r2SCAN+rVV10 predicts that SrNi(CN)4·5H2O (C2/m) has a m*_e (∥ layers) of 2.6 m_e, an electron density-of-states effective mass of 2.4 m_e, an effective DOS N_c (T = 300 K) of 9.3e+19 per cm³, a CB1–CB2 separation of 1.23 eV, a hole effective mass m_h* of 2.7 m_e and a m_dh* of 7.5 m_e.
r2SCAN+rVV10 gives CoTeCl (C2/m) a m*_e (∥ layers) of 0.69 m_e, an electron density-of-states effective mass of 2.7 m_e, an effective DOS N_c (T = 300 K) of 1.1e+20 per cm³, a CB1–CB2 separation of 0.23 eV, a hole effective mass m_h* of 3.4 m_e and an in-plane hole mass of 2.9 m_e.
r2SCAN+rVV10 gives InBrF (C2/m) a m*_e (∥ layers) of 0.53 m_e, an electron density-of-states effective mass of 0.86 m_e, an effective DOS N_c (T = 300 K) of 2e+19 per cm³, a CB1–CB2 separation of 1.67 eV, a hole effective mass m_h* of 1.3 m_e and an in-plane hole mass of 2.0 m_e.
r2SCAN+rVV10 predicts that NpSeI (Pmmn) has a m*_e (∥ layers) of 2.0 m_e, an electron density-of-states effective mass of 5.1 m_e, an effective DOS N_c (T = 300 K) of 2.9e+20 per cm³, a ΔE to next CB (same spin) of 0.00 eV, a hole effective mass m_h* of 1.5 m_e and an in-plane hole mass of 1.0 m_e.